- UIrGa5 [P4/mmm], Al substituting for Ga (12-fold site), 1 in 20: OFR2 (remark: doubtful: it includes the strain energy of another functional's geometry) substitution energy 0.0 eV
- tantalum digermanide [P3212, #153], Si_Ge, 1/18 substitution: PET-OMat-S (machine-learned potential) substitution energy -0.2 eV
- Hg5SeTe4 [Cm, #8], Au_Hg (site 5 of 5), 1/15 substitution: PBEsol substitution energy 0.5 eV
- AgCo2Ni [P4/mmm, #123], Zn_Ni, 1/8 substitution: PBEsol substitution energy -0.3 eV
- Ga2Al2AsSb3 [P-4m2], In substituting for Ga, 1 in 8: BEEF-vdW substitution energy 0.2 eV
- PbTe3 [P4/nmm, #129], P_Te (next to 6 Te), 1/24 substitution: PBEsol substitution energy 0.8 eV